When ZrTiPd2 (P4/mmm) is calculated with LAK, the unit cell volume is 71.67 Å³, the number of formula units Z is 1 and the volume per atom is 17.92 Å³.
We ran PBEsol on Zr3SnO8 (I-42m) and found that its unit cell volume is 272.2 Å³ and its number of atoms in the cell is 24.
We ran r2SCAN+D3(BJ) on ScAlBi2O6 (Cm) and found that its unit cell volume (Z = 2) is 260.1 Å³.
We ran r2SCAN on Ta2AlC (Cmcm) and found that its unit cell volume (Z = 4) is 228.3 Å³ and its volume per atom is 14.27 Å³.